Computed values

At the r2SCAN+U shifted to the HSE06 gap level, CsCo(SO4)2 in P-1 shows a refractive index at 589 nm (at 53° from a) of 1.76, a refractive index at 589 nm (at 45° from b) of 1.82 and a refractive index at 589 nm (at 37° from a) of 2.07.
At the r2SCAN+rVV10 shifted to the HSE06 gap level, F2InTl in P4mm, No. 99 shows a refractive index at 589 nm (across c) of 3.13 and a refractive index at 589 nm (along c) of 2.45.